| crystal | space group | method | bulk modulus [GPa] |
|---|---|---|---|
| BPS4 | I-4 | r2SCAN | 42 |